Simulation summary

Cu2NiSn (Cmcm)
functional: LDA
volume of the conventional unit cell: 206.6 Å³
number of atoms in the cell: 16
volume per atom: 12.91 Å³

Al1 Si1 Te3 (C2/m, No. 12)
functional: r²SCAN+rVV10
volume of the conventional unit cell (20 atoms): 584.9 Å³

L10 NiFe
functional: PBEsol
volume of the conventional unit cell (Z = 1): 21.58 Å³

Co1 Ni2 Ru1 Si8 (P4/mmm, No. 123)
functional: PET-OMat-S (machine-learned potential)
volume of the conventional unit cell: 163.8 Å³
number of atoms in the cell: 12
volume per atom: 13.65 Å³